First-principles data

crystal; space group; case; functional; remark; result
Cd₂HgSe₃; Cc, #9; Se-on-Hg antisite defect; r2SCAN+rVV10 with HSE06 band edges; further charges may be stable; "unpaired electron number in the q = +2 state 0.00; unpaired electron number in the q = +1 state 1; unpaired electron number in the q = 0 state 0.00"
TaGaSrO₅; C2/c, #15; F on the O site, site 4e at 0 0.06 0.25; r2SCAN with HSE06 band edges; further charges may be stable; "unpaired electron number in the q = +1 state 0.00; unpaired electron number in the q = 0 state 1"